Calculated properties

Within r²SCAN+rVV10, Cs4Pm3YS8 [R-3m] is found to have a volume of 29.9 Å³/atom.